[PBEsol] Cr4AlN3 (P63/mmc): conventional cell volume = 154.5 Å³, number of atoms in the cell = 16, volume per atom = 9.655 Å³